Calculated properties

According to DFT (r2SCAN), Au$_2$O$_5$Pt [P2$_1$/m] has a crystal density of 9.67 g/cm3, a decomposition energy (negative if stable) of 53 meV/atom, an energy of cohesion of 3.61 eV per atom and a Fermi-level density of states of 0.33 per eV per atom.
According to r²SCAN+U, Cu$_2$MnO$_6$Ti [P2/m] has a crystal density of 5.30 g/cm3 and a decomposition energy (negative if stable) of 46 meV/atom.
According to r²SCAN+U, Cr$_2$O$_7$Y$_2$ [I4$_1$/a] has a crystal density of 5.32 g/cm3 and a decomposition energy (negative if stable) of 38 meV/atom.
At the DFT (r2SCAN) level, Fe$_4$Hf$_2$ScSn$_4$Ti [Pm] shows a crystal density of 8.74 g/cm3, a decomposition energy (negative if stable) of 95 meV/atom, an energy of cohesion of 4.65 eV per atom and a Fermi-level density of states of 0.36 per eV per atom.
According to DFT (r2SCAN), BaLaSi [Pnma] has a crystal density of 4.97 g/cm3.
According to r²SCAN+U, Ca$_2$CuO$_8$P$_2$ [P$\bar{1}$] has a crystal density of 3.32 g/cm3 and a decomposition energy (negative if stable) of 10 meV/atom.
At the DFT (r2SCAN) level, RhScZn$_4$ [F$\bar{4}$3m] (uniaxial strain ε = +1.2% along [001]) shows a crystal density of 7.851 g/cm3, a nearest-neighbor distance averaged over all atoms of 2.600 Å, a minimum first-shell coordination distance d$_{min}$ of Sc of 2.906 Å, a maximum first-shell bond length around scandium of 3.041 Å and an avg. transverse strain ε$_T$ of -0.262 %.
At the DFT (r2SCAN) level, GeMgO$_6$Te [P$\bar{3}$1c] shows a crystal density of 5.47 g/cm3, a decomposition energy (negative if stable) of -3 meV/atom and an energy of cohesion of 4.56 eV per atom.
At the DFT (r2SCAN) level, low-temperature Ir$_2$LaSi$_2$ shows a crystal density of 10.90 g/cm3, a decomposition energy (negative if stable) of -87 meV/atom, an energy of cohesion of 6.63 eV per atom and a Fermi-level density of states of 0.31 per eV per atom.
At the r²SCAN+rVV10 level, SSi$_3$Th$_4$ [I4/mmm] shows a crystal density of 8.18 g/cm3, a decomposition energy (negative if stable) of -4 meV/atom, an energy of cohesion of 6.46 eV per atom and a Fermi-level density of states of 0.41 per eV per atom.
At the DFT (r2SCAN) level, C$_4$CrNb$_3$ [Pm$\bar{3}$m] ((001)-plane biaxial strain: -1%) shows a crystal density of 7.359 g/cm3, a nearest-neighbor distance averaged over all atoms of 2.193 Å, a minimum first-shell coordination distance d$_{min}$ of Nb of 2.193 Å, a maximum first-shell bond length around niobium of 2.222 Å and an out-of-plane strain ε$_⊥$ for the (001) orientation of 0.338 %.
At the DFT (r2SCAN) level, Hf$_5$S$_8$Zr [Pm] shows a crystal density of 7.69 g/cm3, a decomposition energy (negative if stable) of 18 meV/atom, an energy of cohesion of 6.12 eV per atom and a Fermi-level density of states of 0.10 per eV per atom.